formula & symmetry & case & method & remark & result \\
\hline
Fm-3m Ir(110) on Ia-3 La2O3(110) & - & - & r2SCAN+rVV10 with HSE06 band edges & this method failed a lab check: a barrier's change between two metals on one substrate & electron barrier 2.02 eV; hole barrier 2.89 eV \\
Ag2CuTaTe4 & P-42m & - & vdW-DF-cx & - & bulk modulus 30 GPa \\
amorphous HfSiO4 & - & Ce on Hf's site, mean over sites & r²SCAN & the same calculation in HSE06 failed its lab check; a learned potential made the glass & transition level above valence band (+1/0) 0.00 eV; transition level above valence band (0/-1) 2.65 eV \\
kurnakovite (MgB3O3(OH)5·5H2O) & - & - & r2SCAN+rVV10 & - & elastic constant (C11) 97.0 GPa; elastic constant (C12) 28.8 GPa; elastic constant (C13) 26.1 GPa; elastic constant (C22) 94.3 GPa; elastic constant (C23) 25.2 GPa; elastic constant (C33) 64.2 GPa \\
Ni2RuIrAl4 & R-3m & - & r²SCAN & - & absorption of a small sphere in water (400 to 700 nm) 21 μm²/μm³; absorption of a small sphere in water (700 to 1350 nm) 7.1 μm²/μm³ \\
HfCu4Be & R3m & - & r²SCAN & - & nearest neighbours (Cu–Be) 2.31 Å; nearest neighbours (Cu–Cu) 2.38 Å; nearest neighbours (Hf–Cu) 2.74 Å \\
Cu6ZnGa2 & C2/m & - & r²SCAN & - & permittivity at 633 nm (ε1) -11; permittivity at 633 nm (ε2) 11 \\
Sr2MgBiSb & Cmc21 & - & r2SCAN+rVV10 & - & mean on site force constant (Sr) 59 N/m; mean on site force constant (Mg) 66 N/m; mean on site force constant (Bi) 77 N/m; mean on site force constant (Sb) 81 N/m \\
CaSn5Te6 & C2/m & - & r2SCAN+rVV10 & - & electron mass (at 8° from [10−1]) 0.13 m_e; electron mass (along b) 0.29 m_e; electron mass (at 8° from [101]) 0.30 m_e \\
Ca3SnTe4 & Cmmm & - & r2SCAN+rVV10 & - & bulk over shear modulus 1.63; longitudinal sound speed 4.01 km/s; transverse sound speed 2.33 km/s; mean sound speed 2.59 km/s; Debye temperature 242 K; minimum lattice thermal conductivity 0.48 W/(m K) \\
schaurteite (Ca3Ge(SO4)2(OH)6·3H2O) & - & - & r²SCAN & - & rms displacement at 298 K (S, c) 0.074 Å; rms displacement at 298 K (S, perpendicular to c) 0.089 Å; rms displacement at 298 K (O, c) 0.099 Å; rms displacement at 298 K (O, perpendicular to c) 0.122 Å \\
Zn2AlPN4 & I-4 & - & GGA-PBEsol & - & elastic Debye temperature 716.9 K \\
PdPtSn & P63/mmc & - & r²SCAN & - & reflectance (450 nm) 46 %; reflectance (550 nm) 48 %; reflectance (633 nm) 55 %; reflectance (650 nm) 56 % \\
hexagonal MoTe2(0001)/cubic BeS(111)B heterostructure & - & - & r2SCAN+rVV10 with HSE06 band edges & - & valence offset (film less substrate) 0.83 eV; conduction offset (film less substrate) -2.04 eV \\
SrTiSiO5 & C2/c & Al-on-Si substitution (Al_Si) & r2SCAN with HSE06 band edges & - & emission width at 300 K (electron capture at charge 0) 0.79 eV \\
CuVTe2 & P21/m & - & r²SCAN & - & volume 23.0 Å³/atom \\
Cs2Ca2NpO6 & C2/m & - & r2SCAN+U & - & energy above hull 52 meV/atom; density 5.22 g/cm³ \\
BaBiO3 & Fm-3m & - & rSCAN & - & density of states within about 0.2 eV of the Fermi level 0.140 states/eV per atom \\
WMoTe3Se & P3m1 & - & r2SCAN+rVV10 and r2SCAN & - & hole Frohlich coupling 0.069; hole polaron binding 2.1 meV; mean longitudinal polar phonon 30 meV \\
ordered Hg0.5Cd0.5Cl & R-3m & - & r2SCAN+rVV10 & - & energy above hull 108 meV/atom; cohesive energy 2.14 eV/atom; density 5.16 g/cm³; formation energy with spin-orbit coupling -0.940 eV/atom \\
Nb3Si2 & P4/mbm & - & optB88-vdW & - & density of states within about 0.4 eV of the Fermi level 0.598 states/eV per atom \\
ordered Ga0.6Al0.4As0.8Sb0.2 & R3m & - & GFN1-xTB (tight binding) & - & volume 24.0 Å³/atom \\
InTeSe3 & P21/m & p-type carriers & HSE06+SOC & - & Seebeck coefficient at 600 K (doping 1e+18 per cm³) 7 μV/K; Seebeck coefficient at 600 K (doping 1e+19 per cm³) 7 μV/K; Seebeck coefficient at 600 K (doping 1e+20 per cm³) 10 μV/K; Seebeck coefficient at 600 K (doping 1e+21 per cm³) 34 μV/K \\
ZnCN3H6I3 & P1 & - & r2SCAN+rVV10 & - & electrons per atom (filled shells, Zn 3d) 10; band centre from the valence band top (filled shells, Zn 3d) -6.30 eV; electrons per atom (filled shells, C 2p) 1.8; band centre from the valence band top (filled shells, C 2p) -7.41 eV; electrons per atom (filled shells, N 2p) 4.2; band centre from the valence band top (filled shells, N 2p) -6.26 eV \\